First-principles data

compound  symmetry  method  remark  result
Ag₄Au₄Ge  I4/mmm  MACE-MPA-0 (machine-learned potential)  -  unit cell volume (18 atoms) 324.9 Å³
PdCrLa₂As₂O₂  P4̄m2  r²SCAN  -  unit cell volume (8 atoms) 149.8 Å³
Zr₂Hf₂C₃  C2/m  r²SCAN  -  unit cell volume (14 atoms) 204.5 Å³
VB₃  R3̄m  r²SCAN  -  unit cell volume (hexagonal axes, Z = 6) 186.0 Å³
C₁₀H₆As₄Se₄  Fmmm  SCAN+rVV10  -  unit cell volume (Z = 4) 1649 Å³
fcc Cu  -  LAK  -  unit cell volume (4 atoms) 49.04 Å³
TcN  Pm-3m  PET-MAD-S 1.6 (machine-learned potential)  -  unit cell volume 65.75 Å³; number of formula units Z 3
MoS2  P-6m2  r2SCAN+D4  -  unit cell volume 59.52 Å³; number of atoms in the cell 3
Hg₂Cs₃Cl₂F₅  I4/mmm  r2SCAN+rVV10  -  unit cell volume 553.2 Å³; number of formula units Z 2; volume per atom 23.05 Å³
PtY₆P₂S₃  C2/m  r²SCAN  -  unit cell volume (24 atoms) 537.6 Å³
Al₃Co₄Ti₂  P3̄m1  LDA  doubtful  unit cell volume (Z = 1) 107.7 Å³
Ca5Si2N6  C2/c  r²SCAN  -  unit cell volume (Z = 4) 737.4 Å³
In₂BaTe₄  I422  PBEsol  -  unit cell volume 505.2 Å³; number of atoms in the cell 14
Cu₂Sr₄O₇  P2₁/c  r²SCAN  -  unit cell volume (26 atoms) 359.6 Å³
Cd2Zn2SeTe3  R3m  PET-OMAD-S (machine-learned potential)  -  unit cell volume (hexagonal axes) 709.3 Å³; number of atoms in the cell 24
Li3N  P6/mmm  r²SCAN  -  unit cell volume 43.72 Å³; number of atoms in the cell 4; volume per atom 10.93 Å³
TiTa₂Si₆  C222  PBE  -  unit cell volume (18 atoms) 260.9 Å³
LiPd4P2  Cmmm  r2SCAN+rVV10  -  unit cell volume (Z = 2) 211.1 Å³
Y₂CaSe₃  P3̄m1  r²SCAN  -  unit cell volume (Z = 1) 147.4 Å³
Al₂GaInSe₆  R3  PET-OMAD-S (machine-learned potential)  -  unit cell volume (hexagonal axes) 652.6 Å³; number of atoms in the cell 30
alpha-Fe  -  MEAM (force field)  -  unit cell volume 23.48 Å³; number of atoms in the cell 2
SiH₄  I4̄3m  vdW-DF3-opt2  -  unit cell volume 129.3 Å³; number of formula units Z 2; volume per atom 12.93 Å³
BeZnSe2  Cm  PBEsol  doubtful: it relaxed to a cell whose proportions differ from the given one's by over 8%  unit cell volume 157.2 Å³; number of atoms in the cell 8
BeHg₇Se₈  P4̄2m  r2SCAN+rVV10  -  unit cell volume (16 atoms) 434.4 Å³; volume per atom 27.15 Å³